First-principles data

At the PW91 level, wurtzite magnesia (P6₃mc) shows a conventional cell volume of 48.54 Å³ and a number of atoms in the cell of 4.

According to PBEsol, orthorhombic calcium bromide has a conventional cell volume (Z = 2) of 191.7 Å³.

At the r2SCAN+rVV10 level, Tl2TeSe4 (C2/m) shows a conventional cell volume of 407.8 Å³ and a number of atoms in the cell of 14.

According to r2SCAN+rVV10, wurtzite zinc(II) oxide has a conventional cell volume (Z = 2) of 46.80 Å³.

According to LDA, NbVWSi₆ (Fmm2) has a conventional cell volume of 481.0 Å³ and a number of atoms in the cell of 36.

According to PET-OMat-S (machine-learned potential), body-centered cubic nickel has a conventional cell volume of 21.66 Å³, a number of atoms in the cell of 2 and a volume per atom of 10.83 Å³.

At the r2SCAN level, CeGd₃N₄ (P2/c) shows a conventional cell volume (Z = 2) of 249.6 Å³.

According to r2SCAN+rVV10, NaMgF3 (Pnma) has a conventional cell volume of 219.4 Å³ and a number of atoms in the cell of 20.

At the HSE06 level, Tl₂Pb₄Mg₃Ge₄S₁₆ (I4̄2d) shows a conventional cell volume of 2869 Å³, a number of formula units Z of 4 and a volume per atom of 24.73 Å³.

According to PET-OMat-S (machine-learned potential), HfO2 (Pbcn) has a conventional cell volume of 149.0 Å³, a number of atoms in the cell of 12 and a volume per atom of 12.42 Å³.

According to r2SCAN+rVV10, Fr₅CuO₂Se (P4/mmm) has a conventional cell volume (Z = 1) of 337.6 Å³.

According to r2SCAN, CaLa₂Y₄ (R3̄m) has a conventional cell volume (hexagonal axes, Z = 3) of 756.0 Å³ and a volume per atom of 36.00 Å³.

According to r2SCAN, Na₂As₂SeS₃ (P1) has a conventional cell volume of 392.2 Å³, a number of atoms in the cell of 16 and a volume per atom of 24.51 Å³.

According to r2SCAN, Ni₂AgPb (P4/mmm) has a conventional cell volume (Z = 1) of 61.12 Å³.

According to r2SCAN, Sc₂SeS₂ (Fddd) has a conventional cell volume (80 atoms) of 1788 Å³.

According to PBEsol, Cd₅S₃Se₂ (R3m) has a conventional cell volume (hexagonal axes) of 784.1 Å³ and a number of atoms in the cell of 30.